DFT results

When Tl4PbPu3O12 [Im-3m, No. 229] is calculated with r²SCAN, the energy above the ground-state hull is 92 meV per atom, the atomisation energy per atom is 4.74 eV/atom, the mass per unit volume is 9.83 g cm⁻³ and the formation energy with SOC is -2.001 eV/atom.

When Zn7(SO4)2(OH)10 [P-1] is calculated with r²SCAN, the energy above the ground-state hull is 0.0 meV per atom, the atomisation energy per atom is 3.85 eV/atom and the mass per unit volume is 3.80 g cm⁻³.

When PdC10N2H8Cl4 [P-1, No. 2] is calculated with r2SCAN+rVV10, the energy above the ground-state hull is 279 meV per atom, the atomisation energy per atom is 4.75 eV/atom and the mass per unit volume is 2.12 g cm⁻³.

When BaSrY4Cu2O10 [Pmc21, No. 26] is calculated with r2SCAN+U, the energy above the ground-state hull is 18 meV per atom and the mass per unit volume is 5.94 g cm⁻³.